tetragonal Ag2ZnSiO4 (space group I-4, tetragonal) | r²SCAN | unit-cell volume (Z = 2): 206.5 Å³
rhombohedral Ni2O3 (space group R-3c, rhombohedral) | r²SCAN+U | unit-cell volume (hexagonal axes): 273.6 Å³ | number of formula units Z: 6 | volume per atom: 9.120 Å³
CsGe2I6 (space group Fm-3m) | r²SCAN | unit-cell volume (Z = 4): 1572 Å³
tetragonal ZrNbV2Ge2 (space group P4mm, tetragonal) | TM (remark: doubtful: the cell isn't fully relaxed) | unit-cell volume (6 atoms): 95.18 Å³
CuFe2IO6 (space group R3) | r²SCAN | unit-cell volume (hexagonal axes): 343.3 Å³ | number of atoms in the cell: 30
tetragonal GaAl2P2As (space group I-4m2, tetragonal) | PET-MAD-S 1.6 (machine-learned potential) | unit-cell volume (12 atoms): 254.4 Å³ | volume per atom: 21.20 Å³
CrMoCN (space group P-6m2) | PBEsol | unit-cell volume (Z = 2): 71.86 Å³
cubic Na3BiSe3 (space group P213, cubic) | LDA | unit-cell volume (28 atoms): 666.9 Å³